Calculated properties

r2SCAN+D3(BJ)-ATM run on ScTiB4 in P6/mmm, 1 + 1 superlattice finished: out-of-plane (c-axis) ρλ product = 12.25 10⁻¹⁶ Ω m²